{"formula": "As2TeSeBr2", "sg": "#6", "xc": "r²SCAN+rVV10", "energy of formation [eV per atom]": -0.36}
{"formula": "CaRhS3", "sg": "#63", "xc": "SevenNet-l3i5 (machine-learned potential)", "remark": "doubtful: it relaxed to a cell whose proportions differ from the given one's by over 8%", "energy of formation [eV per atom]": -0.90}